Computed values

r2SCAN meta-GGA gives crystalline Ag3Ti on amorphous HfO2 (remark: a learned potential made the glass; this method failed its lab check) an effective work function (EWF) of 3.786 eV.
r2SCAN meta-GGA gives HfSr on amorphous Al2O3 (remark: a learned potential made the glass; this method failed a lab check: effective work function on HfO₂) an effective work function (EWF) of 3.27 eV.
r2SCAN meta-GGA predicts that the crystalline Ti3NbN4–Al2O3 interface, interfacial oxygen 7 nm⁻² (remark: a learned potential made the glass; this method failed its lab check) has an effective work function (EWF) of 5.775 eV.
r2SCAN meta-GGA gives the Mg–Al2O3 interface (remark: a learned potential made the glass; this method failed a lab check: effective work function on HfO₂) an effective work function (EWF) of 3.409 eV.
r2SCAN meta-GGA gives the Nb3Ba–SiO2 interface (remark: a learned potential made the glass) an effective work function (EWF) of 2.950 eV, a separated-electrode WF of 2.250 eV and a W_sep (unrelaxed) of 2.575 J/m^2.
r2SCAN meta-GGA predicts that largely disordered Be3Pt on amorphous Al2O3 (remark: a learned potential made the glass; this method failed its lab check) has an effective work function (EWF) of 4.200 eV.
r2SCAN meta-GGA gives the crystalline Ir3Os–HfO2 interface, interfacial oxygen 2 nm⁻² (remark: a learned potential made the glass; this method failed its lab check) an effective work function (EWF) of 5.240 eV.
r2SCAN meta-GGA gives the Ru3Ir–HfO2 interface (remark: a learned potential made the glass; this method failed a lab check: effective work function on HfO₂) an effective work function (EWF) of 4.46 eV.